First-principles data

At the PET-OMAD-S (machine-learned potential) level, Hf2Sn3W (R-3m, rhombohedral) shows a cell volume V (hexagonal axes, 18 atoms) of 371.9 Å³.
At the DFT-PBEsol level, AlCs4Ga3H8 (Cm, monoclinic) shows a cell volume of 700.1 Å³ and a number of formula units Z of 2.
According to DFT-PBEsol, BGa3NP3 (Cm, monoclinic) has a conventional cell volume (Z = 2) of 244.7 Å³.
At the DFT-HSE06 level, As2BaMg2Sb2Sr3 (Cm, monoclinic) shows a unit cell volume of 651.6 Å³ and a number of formula units Z of 2.
At the r²SCAN+U level, K2Mg3O4 (Ibam, orthorhombic) shows a volume of the unit cell (Z = 4) of 551.2 Å³.
At the DFT-HSE06 level, ε-triiron nitride (remark: doubtful) shows a volume of the conventional unit cell of 90.36 Å³, a number of atoms in the cell of 8 and a volume per atom of 11.29 Å³.
According to rVV10, rhombohedral arsenic has a unit-cell volume (hexagonal axes, 6 atoms) of 142.9 Å³.
At the r²SCAN+U level, F4TiTl (C2/c, monoclinic) shows a unit cell volume (Z = 4) of 372.5 Å³.
According to rigid-ion Morse (force field), CoZnO2 (P3m1) (remark: not the ground state) has a unit cell volume (4 atoms) of 47.18 Å³ and a volume per atom of 11.79 Å³.
According to MACE-MPA-0 (machine-learned potential), C3Si (Pmma, orthorhombic) (remark: doubtful: it relaxed to a cell whose proportions differ from the given one's by over 8%) has a volume of the unit cell (8 atoms) of 64.50 Å³.
According to MACE-MPA-0 (machine-learned potential), HfO6Pb2Sn (P4mm, tetragonal) has a volume of the unit cell of 144.0 Å³, a number of formula units Z of 1 and a volume per atom of 14.40 Å³.
According to DFT-r2SCAN, Fe3HO5 (Cm, monoclinic) has a volume of the unit cell (18 atoms) of 197.3 Å³.
According to DFT-r2SCAN, Fe4Ni5 (I4/mmm, tetragonal) has a volume of the unit cell (18 atoms) of 199.4 Å³ and a volume per atom of 11.08 Å³.
According to EAM (force field), FeNiPt2 (Pmmm, orthorhombic) has a conventional cell volume of 50.86 Å³, a number of atoms in the cell of 4 and a volume per atom of 12.72 Å³.
According to BLYP, O2SnZn (Pm, monoclinic) has a unit cell volume (4 atoms) of 65.39 Å³.
According to DFT-PBEsol, In2LiPt (Fm-3m, cubic) has a unit cell volume (16 atoms) of 275.4 Å³.
At the DFT-PBE level, Cd2SiO4 (I-42d) shows a unit cell volume (Z = 4) of 399.3 Å³ and a volume per atom of 14.26 Å³.
According to DFT-r2SCAN, AgLi2Tl (F-43m, cubic) has a cell volume (16 atoms) of 290.6 Å³.
At the DFT-r2SCAN level, BiNbO5Sr (P2_1/c, monoclinic) shows a cell volume of 553.0 Å³, a number of atoms in the cell of 32 and a volume per atom of 17.28 Å³.
According to PET-OMat-S (machine-learned potential), Fe6Cu3PdRu2 (P4/mmm) has a unit cell volume (Z = 1) of 149.8 Å³ and a volume per atom of 12.48 Å³.
According to DFT-r2SCAN, La4InSnGe4 (P4/m) has a volume of the unit cell (10 atoms) of 264.9 Å³.
According to MACE-MPA-0 (machine-learned potential), ferroelectric lithium niobate has a cell volume V (hexagonal axes) of 335.5 Å³, a number of atoms in the cell of 30 and a volume per atom of 11.18 Å³.
According to DFT (LDA), IPZr (P3m1, trigonal) has a conventional cell volume of 76.40 Å³ and a number of formula units Z of 1.
According to r²SCAN+D3(BJ), NO5V (P4/nmm, tetragonal) has a cell volume (14 atoms) of 142.0 Å³.